Computed values

Formula, Symmetry, System, Method, Remark, Result
YPtZn2, Cmcm, -, r2SCAN, -, visible light transmittance of a 10 nm film 32 %; width of the photon-energy range with hyperbolic dispersion 0.00 eV; absorptive part ε2 of the interband dielectric function averaged from 800 to 2500 nm 38
GePd2Sr, R-3m, -, linear response in PBEsol, -, electron-phonon coupling parameter λel-ph 0.50
3R-copper indium oxide, -, "neutral copper vacancy (V_Cu), Cu-rich", r2SCAN, -, E_f (unrelaxed) 1.57 eV; net moment change 1 μB
FeIr4, I4/m, (231) surface, r2SCAN, -, workfunction 4.96 eV
Mg2MnO6W, R3, -, r²SCAN+U and HSE06, -, "ωLO,max 808 cm⁻¹"
Mo3S4Se4W, P3m1, -, r²SCAN+rVV10, -, S 3p orbital occupancy per atom 4.3; VBM-referenced center of mass of the occupied S 3p partial DOS -4.09 eV
BaO2Sr, R-3m, neon interstitial defect (Ne_i), r2SCAN, -, binding energy Eb of one inserted Ne atom -1.88 eV; volume occupied by a single inserted Ne atom 15.4 Å³; net cell magnetic moment change ΔM for one added Ne atom 0.00 μB
Ag3S4Sb, I-42m, -, HSE06 with spin–orbit coupling, -, relaxation-time-normalized electrical conductivity of the undoped crystal at 600 K 7e-05 ×10¹⁸ per Ω m s; relaxation-time-normalized electrical conductivity of the undoped crystal at 900 K 0.0061 ×10¹⁸ per Ω m s
CuO2Pd, Pmmm, -, r²SCAN+U, -, onset of interband transitions 0.87 eV; solar absorptance of an opaque sample 69 %; visible light transmittance of a 10 nm film 49 %; width of the photon-energy range with hyperbolic dispersion 0.00 eV; absorptive part ε2 of the interband dielectric function averaged from 800 to 2500 nm 2.5
MnAsSe4, P-1, -, r²SCAN+rVV10, -, net magnetic moment μ 0.41 Bohr magnetons per atom
HfO8Ti3, C2/m, -, r2SCAN, -, calculated min. direct gap 2.339 eV
C4O2Ti9, P-3c1, -, r2SCAN, -, plasma frequency 2.20 eV; Fermi velocity vF (rms) 1.76 ×10⁵ m/s; resistivity–mean free path product (ρλ) 19.8 ×10⁻¹⁶ Ω m²; lowest plasma frequency ωp 2.19 eV; largest principal plasma frequency 2.23 eV; electrical resistivity times electron mean free path (ρ·λ) for transport along the best axis 19.6 ×10⁻¹⁶ Ω m²
inverse spinel magnesium gallium oxide, Imma, magnesium-site iron (Fe_Mg), r²SCAN with HSE06 band edges, -, "ZPL position for hole capture by a center of charge 0 3.50 eV; Franck-Condon shift dFC for capture of a hole by a center of charge 0 0.81 eV; average phonon energy ⟨ħω⟩ for hole trapping at a defect of charge 0 73 meV; lower bound on the HR factor for hole capture at charge 0 11.1; classical hole capture barrier from the configuration coordinate diagram (initial charge 0) 2.21 eV; Eem (radiative h⁺ capture, initial charge 0) 2.68 eV"
Nb2O5, C2, holes, HSE06 with spin–orbit coupling, -, S at carrier concentration 1e+18 cm⁻³ and T = 900 K 724 μV/K; S at carrier concentration 1e+19 cm⁻³ and T = 900 K 526 μV/K; S at carrier concentration 1e+20 cm⁻³ and T = 900 K 332 μV/K; S at carrier concentration 1e+21 cm⁻³ and T = 900 K 164 μV/K
AsCdPSi, Cc, -, HSE06 with spin–orbit coupling, -, ni at 900 K 5.2e+14 per cm³
C2H3Cl3GaN, Pnma, -, r²SCAN+rVV10, -, "hole effective mass along the b axis 1.9 mₑ; c-axis hole mass mh,c 4.8 mₑ; hole mass along the a-axis 14 mₑ"
La2Pd4AlSn, P-3m1, -, r2SCAN, -, C11 147 GPa; C12 83.5 GPa; C13 64.7 GPa; C33 103 GPa; C44 29.2 GPa; C14 -1.6 GPa
Hf3S8Zr, R-3m, -, r²SCAN with spin–orbit coupling, "The undoped crystal's own electrons and holes change the coefficient by 10 μV/K or more up to 10¹⁸ per cm³ at 900 K, and the second set's often at heavier doping and lower temperature too. Those values hang on the gap, and on giving electrons and holes the same relaxation time. r2SCAN usually makes a gap too narrow. HSE06 gives these bands a gap of 1.69 eV", "thermopower S (undoped, a direction, 600 K) -593 μV/K; thermopower S (undoped, a direction, 900 K) -350 μV/K; Sc (undoped, 600 K) 388 μV/K; Sc (undoped, 900 K) 246 μV/K"
Ti4CBi2N, P-3m1, -, r2SCAN, -, plasma frequency 4.86 eV; Fermi velocity vF (rms) 4.65 ×10⁵ m/s; resistivity–mean free path product (ρλ) 10.9 ×10⁻¹⁶ Ω m²; lowest plasma frequency ωp 3.20 eV; largest principal plasma frequency 5.50 eV; electrical resistivity times electron mean free path (ρ·λ) for transport along the best axis 8.47 ×10⁻¹⁶ Ω m²
orthorhombic platinum monosilicide, Pnma, Ge in dilute solid solution, r2SCAN, it replaces Si; with a chemical potential of -0.44 eV for the replaced atom, heat of solution ΔH_sol from the pure element 0.03 eV
F6MgNi2, P42/mnm, -, r²SCAN+U, -, ρ_calc 4.27 g/cc; energy above the convex hull of competing phases 2 meV per atom
SrCoO2Br, Cmcm, -, HSE06, -, calculated Eg^dir 3.53 eV
h-boron nitride, P63/mmc, aluminum–nitrogen complex (Al_B–N_B), PBE0, some electrons of Al_B–N_B(-2) may be the host's own; the host may rearrange around Al_B–N_B(-2), (0/2-) transition level above the valence band 5.25 eV
Cu8Ti5Zn3, Pm-3m, -, r2SCAN, -, ΔEf -0.12 eV per atom